| Crystal | Symmetry | Functional | Remark | Result |
|---|---|---|---|---|
| (NH4)2BiTeF3 | P3m1 | optB86b-vdW | - | formation energy -0.94 eV/atom |
| BaMoF6 | P-1, No. 2 | r²SCAN | the magnetic order is undecided | largest atomic moment 1.07 μB; magnetisation 0.20 T; lead of parallel spins over the best other order 0.0 meV per magnetic atom |